HSEsol gives RbZnSb (space group P63/mmc, No. 194) a unit cell volume (6 atoms) of 196.9 Å³. r2SCAN meta-GGA gives Sr3Ti3O8 (space group Pmmm, No. 47) a unit cell volume of 179.3 Å³ and a number of atoms in the cell of 14. PET-OMat-S (machine-learned potential) predicts that In3Ga3Al4P6Sb4 (space group Cm, No. 8) has a unit cell volume of 1040 Å³, a number of formula units Z of 2 and a volume per atom of 25.99 Å³. DFT (PBEsol) predicts that γ-Nb4N3 (space group I4/mmm, No. 139) has a unit cell volume of 163.0 Å³ and a number of formula units Z of 2.